First-principles data

At the r²SCAN+rVV10 level, Cs$_6$GaAs$_3$ (P2$_1$/m, No. 11) shows a unit cell volume of 747.0 Å³ and a number of atoms in the cell of 20. At the r²SCAN+rVV10 level, La$_2$BiTe (R-3m, No. 166) shows a unit cell volume (hexagonal axes, 12 atoms) of 420.7 Å³ and a volume per atom of 35.06 Å³. According to r²SCAN+rVV10, Cd$_2$Al$_4$S$_7$ (Cmm2, No. 35) has a unit cell volume (26 atoms) of 580.6 Å³ and a volume per atom of 22.33 Å³. At the r²SCAN level, Cu$_2$GaAlO$_4$ (P-3m1, No. 164) shows a unit cell volume of 84.20 Å³ and a number of atoms in the cell of 8. According to LDA, Ga$_2$AlSb$_3$ (P3m1, No. 156) has a unit cell volume of 168.8 Å³ and a number of formula units Z of 1. At the r²SCAN level, SrTl$_3$ (Pm-3m, No. 221) shows a unit cell volume of 121.1 Å³ and a number of atoms in the cell of 4. According to r²SCAN, Cu$_3$AuIn$_5$Sn$_3$ (Cm, No. 8) has a unit cell volume of 527.5 Å³, a number of atoms in the cell of 24 and a volume per atom of 21.98 Å³. According to r²SCAN, Rh3Si7 (Im-3m) has a unit cell volume of 580.4 Å³ and a number of formula units Z of 4. According to GGA-PBEsol, Sc$_2$Pd$_4$Zn$_3$ (C2/m, No. 12) has a unit cell volume of 273.4 Å³ and a number of formula units Z of 2. At the r²SCAN level, Ag$_2$Zn$_2$SiO$_5$ (P1, No. 1) shows a unit cell volume (Z = 2) of 276.0 Å³ and a volume per atom of 13.80 Å³. At the AM05 level, NiNb2O6 (Pbcn) shows a unit cell volume (Z = 4) of 394.2 Å³. At the r²SCAN+rVV10 level, Al2SbAs (I-42d) shows a unit cell volume of 412.2 Å³ and a number of formula units Z of 4.